{"formula": "orthorhombic AgF", "sg": "Cmcm", "xc": "rev-vdW-DF2", "cell volume [Å³]": 122.8, "number of formula units Z": 4}
{"formula": "Ni8Cr2O11", "sg": "P-1", "xc": "r²SCAN+U", "unit cell volume [Å³]": 399.4, "number of atoms in the cell": 42}
{"formula": "tetragonal YAgGa6", "sg": "P4/mmm", "xc": "r2SCAN", "cell volume [Å³]": 152.9, "number of atoms in the cell": 8}
{"formula": "PtSi2P4", "sg": "P-3", "xc": "r²SCAN+rVV10", "unit-cell volume (Z = 8) [Å³]": 1052}
{"formula": "rhombohedral AuInAsCl", "sg": "R3m", "xc": "MACE-MPA-0 (machine-learned potential)", "unit cell volume (hexagonal axes, Z = 3) [Å³]": 357.8, "volume per atom [Å³]": 29.81}
{"formula": "orthorhombic MoAlGe", "sg": "Fdd2", "xc": "r2SCAN", "volume of the unit cell [Å³]": 358.3, "number of formula units Z": 8}
{"formula": "9R-ZnS", "sg": "R3m", "xc": "Stillinger-Weber (force field)", "volume of the unit cell (hexagonal axes) [Å³]": 355.5, "number of atoms in the cell": 18}
{"formula": "triclinic SnHfSi2O8", "sg": "P-1", "xc": "SevenNet-l3i5 (machine-learned potential)", "unit cell volume [Å³]": 121.8, "number of atoms in the cell": 12}
{"formula": "orthorhombic Cu3Al", "sg": "Pnma", "xc": "r2SCAN", "volume of the conventional unit cell [Å³]": 194.4, "number of atoms in the cell": 16}
{"formula": "LuFe3CoAs12", "sg": "R-3", "xc": "r2SCAN", "unit-cell volume (hexagonal axes, Z = 3) [Å³]": 841.5}
{"formula": "cubic MgGaF3", "sg": "Pm-3m", "xc": "r2SCAN", "unit cell volume [Å³]": 63.10, "number of formula units Z": 1, "volume per atom [Å³]": 12.62}
{"formula": "beta-Mo2N", "xc": "r2SCAN", "unit cell volume [Å³]": 143.5, "number of atoms in the cell": 12, "volume per atom [Å³]": 11.96}
{"formula": "monoclinic Nb2Ta2CN3", "sg": "Pm", "xc": "r2SCAN", "cell volume V [Å³]": 87.69, "number of atoms in the cell": 8}
{"formula": "monoclinic Ba2CoAlF9", "sg": "P21", "xc": "PBE+U", "cell volume (Z = 2) [Å³]": 381.4}
{"formula": "rhombohedral Ag3Bi5I12", "sg": "R3", "xc": "r2SCAN", "conventional cell volume (hexagonal axes) [Å³]": 2509, "number of atoms in the cell": 60}
{"formula": "monoclinic NaLiZnGeSe4", "sg": "Pc", "xc": "PBEsol", "cell volume [Å³]": 403.3, "number of atoms in the cell": 16, "volume per atom [Å³]": 25.21}
{"formula": "orthorhombic BiCuNiSe3", "sg": "P212121", "xc": "r2SCAN", "cell volume [Å³]": 522.5, "number of formula units Z": 4, "volume per atom [Å³]": 21.77}
{"formula": "monoclinic Ba2Sc2O5", "sg": "C2/m", "xc": "PBEsol", "unit cell volume [Å³]": 291.2, "number of formula units Z": 2, "volume per atom [Å³]": 16.18}
{"formula": "MnP-type NiGe", "xc": "r2SCAN", "unit-cell volume (Z = 4) [Å³]": 106.4}
{"formula": "tetragonal CaMgS2", "sg": "P4/mmm", "xc": "PBEsol+D3(BJ)", "unit cell volume [Å³]": 78.20, "number of formula units Z": 1}
{"formula": "monoclinic Cu2CdTiSTe3", "sg": "Cm", "xc": "PBEsol", "volume of the conventional unit cell (16 atoms) [Å³]": 409.0}
{"formula": "trigonal K2Sb2TiS6", "sg": "P-3", "xc": "PBEsol", "cell volume [Å³]": 276.8, "number of atoms in the cell": 11}
{"formula": "orthorhombic PrSi", "sg": "Pnma", "xc": "r2SCAN", "unit cell volume (Z = 4) [Å³]": 198.2}
{"formula": "MgPd2Zn5", "sg": "C2/m", "xc": "PET-MAD-S 1.6 (machine-learned potential)", "conventional cell volume (16 atoms) [Å³]": 240.6}